Computed values

| compound | space group | case | theory | result | experiment |
|---|---|---|---|---|---|
| Li<sub>2</sub>SrSiS<sub>4</sub> | I-42m | - | DFT-r2SCAN | density 2.61 g/cm^3 | density = 2.661 g/cm³ (tetragonal, X-ray density) |
| Sr2NH | R-3m | +2.4% uniaxial strain along [11-20] | vdW-DF-cx | volume per atom 19.7 Å3/atom | - |